First-principles data

trirutile LiFe2F6 [P42nm] by r²SCAN linear response → magnon band width W_mag (linear-response method) 46 meV, Curie-Weiss temperature from linear response -123 K, spin-wave velocity vsw from linear-response theory 9.5 km s⁻¹
K2MnCl5 [P4/mmm] by r²SCAN linear response → magnon band width W_mag (linear-response method) 36 meV, Curie-Weiss temperature from linear response -246 K, spin-wave velocity vsw from linear-response theory 26.3 km s⁻¹
KCoO2 [I-42d] by r²SCAN linear response → magnon band width W_mag (linear-response method) 138 meV, Curie-Weiss temperature from linear response -850 K, spin-wave velocity vsw from linear-response theory 40.3 km s⁻¹
ZrMnAs2 [I-42d] by r²SCAN linear response → magnon band width W_mag (linear-response method) 31 meV, Curie-Weiss temperature from linear response -276 K, spin-wave velocity vsw from linear-response theory 13.8 km s⁻¹
BaMnCl5 [Pmmm] by r²SCAN linear response → magnon band width W_mag (linear-response method) 37 meV, Curie-Weiss temperature from linear response -254 K, spin-wave velocity vsw from linear-response theory 26.9 km s⁻¹
TlCuO3 [R3c] by r²SCAN linear response → magnon band width W_mag (linear-response method) 397 meV, Curie-Weiss temperature from linear response -674 K, spin-wave velocity vsw from linear-response theory 134.4 km s⁻¹
NiFeF6 [P4/m] by r²SCAN linear response → magnon band width W_mag (linear-response method) 152 meV, Curie-Weiss temperature from linear response -532 K, spin-wave velocity vsw from linear-response theory 33.3 km s⁻¹
MgVHO2 [P4/mmm] by r²SCAN linear response → magnon band width W_mag (linear-response method) 277 meV, Curie-Weiss temperature from linear response -806 K, spin-wave velocity vsw from linear-response theory 104.9 km s⁻¹